First-principles data

Calculations on a v_N center in triclinic Hf2ON2 [P1, no. 1] (site at 0.74 0.49 0.95, multiplicity 1, Wyckoff letter a) with DFT-HSE06 yield a (+3/+2) triple donor level above the valence band of 1.54 eV, a (+3/+2) triple donor level below the conduction band of 1.61 eV, a (+2/+1) double donor level above the valence band of 1.94 eV, a (+2/+1) double donor level below the conduction band of 1.21 eV, a (+1/0) donor level above the valence band of 3.07 eV and a (+1/0) donor level below the conduction band of 0.09 eV.

With r2SCAN with HSE06 band edges, we obtain for a Si_i center in cubic Li2MgSi [P-43m, no. 215] (remark: further charges may be stable) a (+1/0) donor level above the valence band of 0.13 eV and a (+1/0) donor level below the conduction band of 0.37 eV.

Calculations on N on S's site in 2H-SnS2 [P-3m1] with DFT-HSE06 yield a (+3/+1) transition level above the valence band of 0.87 eV, a (+3/+1) transition level below the conduction band of 1.53 eV, a (+1/0) donor level above the valence band of 1.05 eV, a (+1/0) donor level below the conduction band of 1.35 eV, a (0/-1) acceptor level above the valence band of 1.29 eV and a (0/-1) acceptor level below the conduction band of 1.11 eV.

Calculations on interstitial H in AlGeO3 [P-31m] with DFT-HSE06 yield a (+1/-1) transition level above the valence band of 3.71 eV and a (+1/-1) transition level below the conduction band of 1.32 eV.

Calculations on a Fe_Ca center in α-CaH2 with DFT-HSE06 (remark: further charges may be stable) yield a (0/-1) acceptor level above the valence band of 2.41 eV and a (0/-1) acceptor level below the conduction band of 1.65 eV.

Calculations on the Zr_Si–C_O complex in alpha-quartz SiO2 with DFT-r2SCAN (remark: C_O–Zr_Si(+4) has rearranged away from the named sites; C_O–Zr_Si(+4) may not be converged; C_O–Zr_Si(+3) has rearranged away from the named sites; C_O–Zr_Si(+3) may not be converged; the host may rearrange around C_O–Zr_Si(+4); a lower state of C_O–Zr_Si(+4) may be missing) yield a (+4/+3) transition level above the valence band of -0.56 eV.

With r2SCAN with HSE06 band edges, we obtain for an In_i center in rhombohedral AgInS2 [R-3m, no. 166] (remark: further charges may be stable) a (+1/0) donor level above the valence band of 0.90 eV and a (+1/0) donor level below the conduction band of 0.01 eV.

Calculations on a Cl_O center in monoclinic PdGeO4 [C2/m, no. 12] (4i Wyckoff site with reduced coordinates (0.11, 0, 0.38)) with DFT-HSE06 (remark: further charges may be stable) yield a (+1/0) donor level above the valence band of 2.17 eV and a (+1/0) donor level below the conduction band of 0.94 eV.

With r2SCAN with HSE06 band edges, we obtain for a v_Ca center in titanite-type CaAlSiO4F a (-1/-2) double acceptor level above the valence band of 2.63 eV and a (-1/-2) double acceptor level below the conduction band of 4.63 eV.

Calculations on a Sn_i center in monoclinic SrSn(PO4)2 [C2/c, no. 15] with DD-RSH-CAM (remark: further charges may be stable) yield a (+4/+2) transition level above the valence band of 2.45 eV, a (+4/+2) transition level below the conduction band of 5.93 eV, a (+2/0) transition level above the valence band of 5.44 eV and a (+2/0) transition level below the conduction band of 2.95 eV.

Calculations on an As_Ge center in monoclinic ordered GeSe0.5S0.5 [P21/m, no. 11] (2e site (0.11, 0.25, 0.37)) with r2SCAN+rVV10 with HSE06 band edges (remark: further charges may be stable) yield a (+1/-1) transition level above the valence band of 0.96 eV and a (+1/-1) transition level below the conduction band of 0.58 eV.

Calculations on a vacancy of O next to a vacancy of O in alpha-quartz GeO2 [P3121] with DFT-r2SCAN yield a (0/-1) acceptor level above the valence band of 4.17 eV.